DFT results

Q: What does DFT-r2SCAN give for Eu<sub>2</sub>H<sub>3</sub>I (space group P-3m1)?
A: The Eu–H nearest-neighbor distance is 2.39 Å, the H–H nearest-neighbor distance is 2.61 Å and the Eu–I nearest-neighbor distance is 3.40 Å.

Q: What does HSE06 + SOC give for the In<sub>0.25</sub>Al<sub>0.75</sub>As<sub>0.4375</sub>P<sub>0.5625</sub>/InAlP (In content 43.75%) heterojunction, strained to GaAs (001)?
A: The conduction band offset ΔE<sub>c</sub> (positive if lower in In<sub>0.25</sub>Al<sub>0.75</sub>As<sub>0.4375</sub>P<sub>0.5625</sub>) is -0.017 eV, the valence band offset ΔE<sub>v</sub> (positive if lower in In<sub>0.4375</sub>Al<sub>0.5625</sub>P) is 0.177 eV, the theoretical bandgap of In<sub>0.25</sub>Al<sub>0.75</sub>As<sub>0.4375</sub>P<sub>0.5625</sub> is 2.017 eV and the theoretical bandgap of In<sub>0.4375</sub>Al<sub>0.5625</sub>P is 2.177 eV.

Q: What does DFT-HSE06 give for Ca on Hf's site next to Si on Hf's site in monoclinic HfO2 (space group P21/c) (remark: some electrons of Ca_Hf–Si_Hf(-3) may be the host's own)?
A: The association energy (Ca<sub>Hf</sub><sup>-2</sup> + Si<sub>Hf</sub><sup>-1</sup> -> (Ca<sub>Hf</sub>–Si<sub>Hf</sub>)<sup>-3</sup>, positive = bound) is 0.20 eV.

Task: estimate the DFT-r2SCAN result for Ca2Ag3Al (space group P63/mmc).
Answer: unscreened Drude plasma frequency ħω_p 3.65 eV, lowest principal unscreened plasma frequency 3.21 eV, lowest plasmon energy ħω_pl 10.06 eV, LSPR quality factor −ε′/ε″ (λ = 633 nm) 0.84, solar energy absorption of an opaque layer 28 % and daylight transmittance of a 10 nm film 35 %